## A-site-ordered perovskite YCu3Mn4O12 in Im-3
r2SCAN+U results
mean free path at which the normalized cumulative κ_ph reaches 0.5 at 300 K in r²SCAN+U BTE calculations: 51.8 nm
Γ_4ph/Γ_total of heat-carrying phonons at 300 K (r2SCAN+U, BTE): 3.4 %

## Cu2Ge3O8 in C2/m
r2SCAN+U results
mean free path at which the normalized cumulative κ_ph reaches 0.5 at 300 K in r²SCAN+U BTE calculations: 75.3 nm
Γ_4ph/Γ_total of heat-carrying phonons at 300 K (r2SCAN+U, BTE): 3.4 %
Δκ_lat/κ_lat on full isotopic enrichment of every element (r2SCAN+U, 300 K): 1.2 %

## CoSn(BO3)2 in R-3
r2SCAN+U results
mean free path at which the normalized cumulative κ_ph reaches 0.5 at 300 K in r²SCAN+U BTE calculations: 56.3 nm
Γ_4ph/Γ_total of heat-carrying phonons at 300 K (r2SCAN+U, BTE): 3.9 %